Q: What does r2SCAN give for InFe$_2$La (Pmma, orthorhombic)?
A: The hull distance is 159 meV/atom, the energy of cohesion is 4.09 eV/atom, the electronic density of states at the Fermi level N(E$_F$) is 0.78 per eV per atom, the bare Sommerfeld coefficient is 7.40 mJ/(mol K²) and the crystal density is 7.32 g cm⁻³.

Q: What does r2SCAN give for NaFeVTe3 (P21/m)?
A: The hull distance is 26 meV/atom, the energy of cohesion is 3.42 eV/atom, the electronic density of states at the Fermi level N(E$_F$) is 0.30 per eV per atom, the bare Sommerfeld coefficient is 4.32 mJ/(mol K²), the crystal density is 5.48 g cm⁻³ and the ΔE$_f$ with SOC is -0.546 eV/atom.

Q: What does r2SCAN give for NiLa$_2$Ge (Pnma, orthorhombic)?
A: The hull distance is 1 meV/atom, the energy of cohesion is 4.78 eV/atom, the electronic density of states at the Fermi level N(E$_F$) is 0.58 per eV per atom, the bare Sommerfeld coefficient is 5.52 mJ/(mol K²) and the crystal density is 6.70 g cm⁻³.

Task: estimate the r2SCAN result for Ga$_2$Fe$_2$Sc$_2$C (C2/m, monoclinic).
Answer: hull distance 8 meV/atom, energy of cohesion 4.84 eV/atom, electronic density of states at the Fermi level N(E$_F$) 0.40 per eV per atom, bare Sommerfeld coefficient 6.65 mJ/(mol K²) and crystal density 5.61 g cm⁻³

Task: estimate the r2SCAN result for La2AgGa4Al3 (P-4m2).
Answer: hull distance 30 meV/atom, energy of cohesion 3.82 eV/atom, electronic density of states at the Fermi level N(E$_F$) 0.23 per eV per atom, bare Sommerfeld coefficient 5.5 mJ/(mol K²) and crystal density 6.01 g cm⁻³

Q: What does r2SCAN give for Sn$_3$InCa$_4$ (Pmm2, orthorhombic)?
A: The hull distance is 0.0 meV/atom, the energy of cohesion is 3.29 eV/atom, the electronic density of states at the Fermi level N(E$_F$) is 0.23 per eV per atom, the bare Sommerfeld coefficient is 4.24 mJ/(mol K²), the crystal density is 4.29 g cm⁻³ and the ΔE$_f$ with SOC is -0.728 eV/atom.

Task: estimate the r2SCAN result for Pt$_3$Pd$_2$Nb (P2$_1$/m, monoclinic).
Answer: hull distance 14 meV/atom, energy of cohesion 5.77 eV/atom, electronic density of states at the Fermi level N(E$_F$) 0.54 per eV per atom, bare Sommerfeld coefficient 7.68 mJ/(mol K²), crystal density 16.06 g cm⁻³ and ΔE$_f$ with SOC -0.478 eV/atom

Q: What does r2SCAN give for Sn$_3$Ag$_2$Sr$_2$ (Cmcm, orthorhombic)?
A: The hull distance is 9 meV/atom, the energy of cohesion is 3.23 eV/atom, the electronic density of states at the Fermi level N(E$_F$) is 0.36 per eV per atom, the bare Sommerfeld coefficient is 6.02 mJ/(mol K²), the crystal density is 6.41 g cm⁻³ and the ΔE$_f$ with SOC is -0.505 eV/atom.

Task: estimate the r2SCAN result for Ag$_3$MgSr$_4$ (Pmm2, orthorhombic).
Answer: hull distance 26 meV/atom, energy of cohesion 2.40 eV/atom, electronic density of states at the Fermi level N(E$_F$) 0.59 per eV per atom, bare Sommerfeld coefficient 11.12 mJ/(mol K²) and crystal density 4.33 g cm⁻³

Q: What does r2SCAN+U give for Ca3LaFe4O12 (Pm)?
A: The hull distance is 1 meV/atom, the electronic density of states at the Fermi level N(E$_F$) is 0.03 per eV per atom, the bare Sommerfeld coefficient is 1.4 mJ/(mol K²) and the crystal density is 5.04 g cm⁻³.

Task: estimate the r2SCAN result for Sn$_3$Pd$_2$Ce (Pbcm, orthorhombic).
Answer: hull distance 0.0 meV/atom, energy of cohesion 4.35 eV/atom, electronic density of states at the Fermi level N(E$_F$) 0.41 per eV per atom, bare Sommerfeld coefficient 5.76 mJ/(mol K²) and crystal density 8.65 g cm⁻³

Task: estimate the r2SCAN+rVV10 result for Ba2BiTe (Cmcm).
Answer: hull distance 89 meV/atom, energy of cohesion 3.90 eV/atom, electronic density of states at the Fermi level N(E$_F$) 0.10 per eV per atom, bare Sommerfeld coefficient 0.96 mJ/(mol K²), crystal density 5.94 g cm⁻³ and ΔE$_f$ with SOC -1.536 eV/atom

Q: What does r2SCAN+rVV10 give for Rb4LiNp3S8 (R-3m)?
A: The hull distance is 22 meV/atom, the energy of cohesion is 4.53 eV/atom, the electronic density of states at the Fermi level N(E$_F$) is 0.27 per eV per atom, the bare Sommerfeld coefficient is 10.2 mJ/(mol K²), the crystal density is 5.00 g cm⁻³ and the ΔE$_f$ with SOC is -1.753 eV/atom.

Q: What does r2SCAN give for Sr4Mg (I4/mmm)?
A: The hull distance is 23 meV/atom, the energy of cohesion is 1.79 eV/atom, the electronic density of states at the Fermi level N(E$_F$) is 1.00 per eV per atom, the bare Sommerfeld coefficient is 11.80 mJ/(mol K²) and the crystal density is 2.53 g cm⁻³.

Q: What does r2SCAN give for Sc4CSe3 (I4/mmm)?
A: The hull distance is 113 meV/atom, the energy of cohesion is 5.43 eV/atom, the electronic density of states at the Fermi level N(E$_F$) is 0.46 per eV per atom, the bare Sommerfeld coefficient is 8.72 mJ/(mol K²) and the crystal density is 4.74 g cm⁻³.

Task: estimate the r2SCAN result for PtRhLa$_2$Ge$_4$ (Amm2, orthorhombic).
Answer: hull distance 0.0 meV/atom, energy of cohesion 5.29 eV/atom, electronic density of states at the Fermi level N(E$_F$) 0.43 per eV per atom, bare Sommerfeld coefficient 8.16 mJ/(mol K²), crystal density 8.60 g cm⁻³ and ΔE$_f$ with SOC -0.971 eV/atom

Task: estimate the r2SCAN result for PtMg$_3$Sc$_4$ (P4/mmm, tetragonal).
Answer: hull distance 45 meV/atom, energy of cohesion 3.74 eV/atom, electronic density of states at the Fermi level N(E$_F$) 0.65 per eV per atom, bare Sommerfeld coefficient 12.32 mJ/(mol K²), crystal density 4.30 g cm⁻³ and ΔE$_f$ with SOC -0.366 eV/atom

Task: estimate the r2SCAN result for Ni$_4$NbB$_2$ (Cmmm, orthorhombic).
Answer: hull distance 59 meV/atom, energy of cohesion 5.73 eV/atom, electronic density of states at the Fermi level N(E$_F$) 0.73 per eV per atom, bare Sommerfeld coefficient 12.11 mJ/(mol K²) and crystal density 8.41 g cm⁻³

Q: What does r2SCAN give for C15 Rh$_2$Eu?
A: The hull distance is 0.0 meV/atom, the energy of cohesion is 4.86 eV/atom, the electronic density of states at the Fermi level N(E$_F$) is 1.68 per eV per atom, the bare Sommerfeld coefficient is 11.91 mJ/(mol K²) and the crystal density is 10.87 g cm⁻³.

Q: What does r2SCAN+rVV10 give for mercury(II) selenide (HgSe) (Pm-3n, cubic)?
A: The hull distance is 151 meV/atom, the energy of cohesion is 1.82 eV/atom, the electronic density of states at the Fermi level N(E$_F$) is 0.006 per eV per atom, the bare Sommerfeld coefficient is 0.028 mJ/(mol K²), the crystal density is 6.41 g cm⁻³ and the ΔE$_f$ with SOC is -0.111 eV/atom.
In the lab, HgSe (F-43m) shows a cohesive energy of 344 kJ/mol (heats of formation) and a formation enthalpy of -43.3 kJ/mol. In the lab, HgSe (zincblende, F-43m) shows a density of 8.24 g/cm³.

Task: estimate the r2SCAN result for Mn (R3c).
Answer: hull distance 64 meV/atom, energy of cohesion 3.16 eV/atom, electronic density of states at the Fermi level N(E$_F$) 0.55 per eV per atom, bare Sommerfeld coefficient 1.30 mJ/(mol K²) and crystal density 6.38 g cm⁻³
Experimentally, Mn (I-43m) has a cohesive energy of 2.92 eV per atom (0 K). Experimentally, Mn (cubic) has a Sommerfeld coefficient of 14 mJ/(mol K²) and a density of 7.4 g/cm³ (293 K).

Q: What does r2SCAN+rVV10 give for PtLa$_2$Te (P6$_3$/mmc, hexagonal)?
A: The hull distance is 45 meV/atom, the energy of cohesion is 5.77 eV/atom, the electronic density of states at the Fermi level N(E$_F$) is 0.33 per eV per atom, the bare Sommerfeld coefficient is 3.12 mJ/(mol K²), the crystal density is 8.07 g cm⁻³ and the ΔE$_f$ with SOC is -1.479 eV/atom.

Q: What does r2SCAN give for C15 TaCo2 (Fd-3m)?
A: The hull distance is 34 meV/atom, the energy of cohesion is 5.91 eV/atom, the electronic density of states at the Fermi level N(E$_F$) is 0.68 per eV per atom, the bare Sommerfeld coefficient is 4.83 mJ/(mol K²), the crystal density is 12.89 g cm⁻³ and the ΔE$_f$ with SOC is -0.107 eV/atom.
Experimentally, TaCo2 (α, MgZn2 type, P63/mmc) has a density of 12.73 g/cm³ (X-ray density, X-ray diffraction).

Q: What does r2SCAN give for GaZn$_5$La$_6$ (Cmmm, orthorhombic)?
A: The hull distance is 13 meV/atom, the energy of cohesion is 3.19 eV/atom, the electronic density of states at the Fermi level N(E$_F$) is 1.05 per eV per atom, the bare Sommerfeld coefficient is 29.5 mJ/(mol K²) and the crystal density is 6.41 g cm⁻³.